Q: What does r²SCAN give for LiPd3Sn2 (P6/mmm)?
A: The net moment per formula unit is 0.00 μB.

Q: What does PBEsol give for Sc5CoGa4 (P4/mmm)?
A: The total spin moment per formula unit is 0.57 μB.

Task: estimate the r²SCAN+U+rVV10 result for Cl5W (C2/c).
Answer: magnetic moment per formula unit 1.00 μB

Q: What does r²SCAN+U+rVV10 give for Co2HfO6Sn (Pba2)?
A: The magnetic moment is 0.00 μB/formula unit.

Q: What does r²SCAN give for Co2Mn3O8 (Pmn21)?
A: The total spin moment per formula unit is 3.00 μB.

Q: What does SOGGA give for CoPt3 (R-3m)?
A: The total spin moment is 2.86 μB/formula unit.

Task: estimate the r²SCAN+rVV10 result for KSb2Se4 (P-1).
Answer: net magnetic moment 0.00 μB/formula unit

Task: estimate the r²SCAN result for Cs3N4O8Ti8 (P-3m1).
Answer: net moment per formula unit 0.00 μB